Computed values

Task: estimate the r2SCAN result for lanthanum tantalate (space group P2/c).
Answer: E_coh (SOC) 7.30 eV/atom